Simulation summary

CaSiF6 (Fm-3m) / LDA / formation energy from the elements -3.81 eV/atom [expt.: CaSiF6 (tetragonal): formation enthalpy -2824 kJ/mol, or -3.659 eV/atom (298.15 K)]
SrTlI3 (R3c, no. 161) / HSEsol / formation energy from the elements -1.39 eV/atom
rhombohedral TaBiBa2O6 / PBEsol (remark: doubtful: the cell is unstable against strain in DFT) / C11 71.27 GPa / C12 259.2 GPa / C13 94.51 GPa / C33 183.8 GPa / C44 -148.6 GPa
InAl2P3 (I-4m2) / HSE06@PBE / calculated lowest direct bandgap 2.566 eV